DFT results

[DFT (r2SCAN)] BaAu9Sb2 [R-3m]: states at Fermi level with spin-orbit coupling = 0.34 per eV per atom
[DFT (r2SCAN)] Pt12RhSb3 [P4/mmm, No. 123]: states at Fermi level with spin-orbit coupling = 0.72 per eV per atom
[DFT (r2SCAN)] Co3FeHf4 [I4/mmm, No. 139]: states at Fermi level with spin-orbit coupling = 0.44 per eV per atom, cohesive energy with spin-orbit coupling = 5.68 eV/atom
[DFT (r2SCAN)] AuGe4La2Pt3 [P-4m2, No. 115]: states at Fermi level with spin-orbit coupling = 0.45 per eV per atom
[r2SCAN+rVV10] Sn4BiSb3 [Pm-3m]: states at Fermi level with spin-orbit coupling = 0.47 per eV per atom
[r2SCAN+rVV10] Ca3Bi2Sb [P63/mcm]: states at Fermi level with spin-orbit coupling = 0.26 per eV per atom
[r2SCAN+rVV10] Br6RhTl2 [Fm-3m, No. 225]: states at Fermi level with spin-orbit coupling = 0.76 per eV per atom
[DFT (r2SCAN)] TaW7 [R-3m]: states at Fermi level with spin-orbit coupling = 0.34 per eV per atom, cohesive energy with spin-orbit coupling = 7.65 eV/atom